At the PBEsol+DMFT at 600 K, paramagnetic level, tetragonal molybdenum dioxide shows a DMFT mass enhancement of 1.3, a coefficient of the T-linear electronic heat capacity per formula unit in DMFT of 3.7 mJ/(mol K²), a largest instantaneous local magnetic moment along one axis from DMFT of 1.66 μB, a maximum persistent local moment μ_loc (one Cartesian component, paramagnetic DMFT) of 0.2 μB and a band gap of the paramagnetic state from DMFT of 0.0 eV.